Compound, Space group, Case, Theory, Remark, Result
CsPuI6, "P-1, no. 2", -, r²SCAN+U, -, calculated band gap 0.06 eV
RuAl6, Cmcm, "(110) surface, ending in Al over 2 Al", r²SCAN, -, electron work function 4.32 eV
Ti5AlC2, "P-6m2, no. 187", -, HSE, -, calculated band gap 0.00 eV
NbVMo2, "Pmma, no. 51", -, r²SCAN, -, Bader partial charge averaged over Nb sites 0.54 e; Bader partial charge averaged over V sites 0.66 e; Bader partial charge averaged over Mo sites -0.60 e
Ba3Au4, "R-3, no. 148", -, r²SCAN, -, Bader partial charge averaged over Ba sites 1.30 e; Bader partial charge averaged over Au sites -0.97 e
NiPdCu8In2, "Immm, no. 71", -, vdW-DF2, -, density of states within about 0.4 eV of the Fermi energy 0.409 states/eV per atom
ordered CdSe0.5S0.5, "P3m1, no. 156", -, r²SCAN+SOC, -, intrinsic Seebeck coefficient along the a axis at 600 K -657 uV/K; intrinsic Seebeck coefficient along the a axis at 900 K -442 uV/K; intrinsic c-axis thermopower at 600 K -937 uV/K; intrinsic c-axis thermopower at 900 K -633 uV/K
Sb2S3, "P-1, no. 2", "substitutional P on the S site (PS), 2i site, fractional coordinates 0.28, 0.43, 0.61, growth regime where this defect forms most readily", r²SCAN+rVV10 with HSE06 band edges, -, defect formation enthalpy with the Fermi energy at midgap 1.24 eV
CoPdPt, "Cmcm, no. 63", -, r²SCAN, -, imaginary part of the dielectric constant due to interband transitions at 0.5 eV 66; imaginary part of the dielectric constant due to interband transitions at 0.75 eV 64; imaginary part of the dielectric constant due to interband transitions at 1 eV 65; imaginary part of the dielectric constant due to interband transitions at 1.25 eV 51; imaginary part of the dielectric constant due to interband transitions at 1.5 eV 43; imaginary part of the dielectric constant due to interband transitions at 2 eV 27
InTaSe2, "P-6m2, no. 187", -, r²SCAN, -, maximum ρλ over the transport axes 33.2 ×10⁻¹⁶ Ω m²
Tb3CuSiSe7, "P63, no. 173", Si vacancy (VSi), HSE, further charges may be stable; 4f levels left out, ε(-4/-2) − Ev 1.51 eV; Ec − ε(-4/-2) 0.84 eV
Ca6S5Se, "C2/m, no. 12", -, PET-OMAD-S (machine-learned potential), -, lowest zone-center optical phonon frequency (negative if imaginary) 123.3 1/cm
RhSn4, I41/acd, -, r²SCAN, -, absorption cross section per unit volume of a small sphere in water from 400 to 700 nm 10 μm²/μm³; absorption cross section per unit volume of a small sphere in water from 700 to 1350 nm 3.8 μm²/μm³
Bi3SbS3, P21/m, -, revM06, -, calculated band gap 2.36 eV
Sc2ZrCu4Si4, "Immm, no. 71", -, r²SCAN, "metallic, and in good metals electrons carry most of the heat", bulk/shear modulus ratio 1.48; compressional wave velocity 6.87 km/s; transverse sound velocity 4.10 km/s; Debye sound velocity vD 4.54 km/s; θD 550 K; glass limit of κ_lat 1.4 W/m·K
AcGa3(BO3)4, "R32, no. 155", -, r²SCAN, -, formation energy relative to the convex hull 34 meV per atom; E_coh per atom 6.12 eV per atom; ρ 5.51 g/cm3; E_form (SOC) -2.577 eV per atom
Hf5Pt3, "P-4m2, no. 115", -, HSE, without LO-TO splitting, highest Γ-point phonon frequency 237 1/cm
Ga2Sb, "P63/mmc, no. 194", -1.2% strain applied along the [0001] axis, r²SCAN, doubtful, density of states within about 0.2 eV of the Fermi energy 0.383 states/eV per atom; ΔE vs. the undeformed cell 0.626 meV per atom
ScRh2Pt, "P4/mmm, no. 123", -, GGA-PBEsol, without LO-TO splitting, highest Γ-point phonon frequency 246 1/cm
SrCo4Al8, I4/mmm, -, r²SCAN, -, "Drude plasma energy ħΩ_p 3.61 eV; rms Fermi velocity ⟨v_F²⟩^(1/2) 4.18 ×10⁵ m/s; ρ0λ product 18.5 ×10⁻¹⁶ Ω m²; minimum plasma energy ħω_p 3.39 eV; ωp,max 3.72 eV; product of resistivity and electron mean free path along the most favourable axis 18.4 ×10⁻¹⁶ Ω m²"
CaCuAu4Zn2, "R-3m, no. 166", -, r²SCAN, -, bare Drude plasma energy 6.18 eV; smallest principal Drude plasma energy ħω_p 4.10 eV; lowest plasmon energy ħω_pl 11.04 eV; quasi-static Q_LSPR (−ε1/ε2) at 633 nm 1.2; absorptance averaged over the solar spectrum in the opaque limit 25 %; visible light transmittance of a 10 nm film 32 %
AgIn2SbTe2(116) surface, "I-4m2, no. 119", "AgIn2SbTe2-terminated, with AgIn2SbTe2 beneath, from the bulk band edges", r²SCAN+rVV10, -, E_vac − E_VBM 4.92 eV
LaMg2Au2Ge2, "R-3m, no. 166", -, r²SCAN, -, number of 5d electrons per lanthanum atom in filled states 2.2; occupied La 5d band center relative to the Fermi level -2.70 eV; number of 4f electrons per lanthanum atom in filled states 0.2; occupied La 4f band center relative to the Fermi level -1.74 eV; number of 5d electrons per gold atom in filled states 9.7; occupied Au 5d band center relative to the Fermi level -5.43 eV
Ni3In, Pm-3m, -2.4% uniaxial strain along [001], HSE, -, total magnetic moment per atom 0.36 μB per atom
AuSbSe3, C2/m, -, r²SCAN+rVV10, -, density of states effective mass for electrons 0.98 m₀; electron effective density of states (Nc) at 300 K 2.4e+19 per cm³; energy separation to the next conduction band 0.52 eV; hole eff. mass 0.45 m₀; hole DOS effective mass 2.3 m₀; VB effective density of states at 300 K 8.6e+19 per cm³
cubic perovskite BaCeO3, -, -, r²SCAN, -, number of 2p electrons per oxygen atom in filled states 4.8; band center ε_2p − E_VBM of occupied O states -1.59 eV
Y2MgCoO6, "P21/c, no. 14", -, r²SCAN+U, -, energy separation to the next valence band of the same spin 0.00 eV
Sr2MgIn4Ga3, P-4m2, -, r²SCAN, "metallic, and in good metals electrons carry most of the heat", bulk/shear modulus ratio 2.02; compressional wave velocity 3.66 km/s; transverse sound velocity 2.00 km/s; Debye sound velocity vD 2.23 km/s; θD 226 K; glass limit of κ_lat 0.49 W/m·K
YBO2Se, "Cmc21, no. 36", conduction electrons, HSE06+SOC, -, thermopower at 900 K for a doping level of 1e+18 cm⁻³ -730 uV/K; thermopower at 900 K for a doping level of 1e+19 cm⁻³ -532 uV/K; thermopower at 900 K for a doping level of 1e+20 cm⁻³ -335 uV/K; thermopower at 900 K for a doping level of 1e+21 cm⁻³ -151 uV/K
HfS2, "R-3m, no. 166", "neutral S vacancy (VS), S-rich", r²SCAN+rVV10, -, ΔEf 3.77 eV
VPd2Pt, "P4/mmm, no. 123", (100) plane strained biaxially by -2.4%, r²SCAN, -, lowest zone-center optical phonon frequency (negative if imaginary) 115.0 1/cm
CdIn2SiAs4, "I-42m, no. 121", -, r²SCAN+SOC, "The undoped crystal's own electrons and holes change the coefficient by 10 μV/K or more up to 10¹⁹ per cm³ at 900 K, and the second set's often at heavier doping and lower temperature too. Those values hang on the gap, and on giving electrons and holes the same relaxation time. r2SCAN usually makes a gap too narrow. HSE06 gives these bands a gap of 0.94 eV", intrinsic thermopower at 600 K -387 uV/K; intrinsic thermopower at 900 K -249 uV/K